DFT results

Formula; Space group; Functional; Result
ClO8Pr3Si2; C2/c, #15; DFT (r2SCAN); "principal component of the electric field gradient at the silicon site -1.64 ×10²¹ V/m²; EFG asymmetry parameter η at the Si site 0.42; principal component of the electric field gradient at the chlorine site -3.62 ×10²¹ V/m²; EFG asymmetry parameter η at the Cl site 0.26; magnitude of C_Q(Cl) 7.14 MHz; highest ν_NQR(Cl) 3.61 MHz"
LaCuNb2O7Cl; Pbam; DFT (r2SCAN); "E_hull 30 meV/atom; cohesive energy 6.18 eV per atom; ρ 5.02 g cm⁻³"